At the r²SCAN level, AlFeN (P4/nmm) (elements: metals) shows a minimum anti-site pair energy of 0.67 eV.
At the r²SCAN level, GeMg₂Pt (P6₃/mmc) shows a minimum anti-site pair energy of 0.86 eV.